Simulation summary

PET-MAD, anharmonic (SCPH), at 300 K, on a structure that the potential relaxed and DFT didn't gives YGa3B4O12 (R32) (temperature: 300) a MLIP-based SCPH volume V at T = 300 K of 9.67 Å³/atom and a vibrational entropy at 300 K from SCPH with a machine-learning potential of 284 J/(mol K).